Computed values

## TiTa₄NbC₆ (space group Cm, monoclinic)
PET-OMAD-S (machine-learned potential) results
unit cell volume: 259.1 Å³
number of formula units Z: 2

## CoAuSn₄ (space group P4/mmm, tetragonal)
MACE-MPA-0 (machine-learned potential) results
unit cell volume (Z = 1): 137.8 Å³

## BiSbAs₂ (space group Pm, monoclinic)
r²SCAN+rVV10 results
unit cell volume (4 atoms): 108.4 Å³

## Y₃Zn (space group Cmmm, orthorhombic)
PET-MAD-S 1.6 (machine-learned potential) results
unit cell volume (Z = 2): 224.7 Å³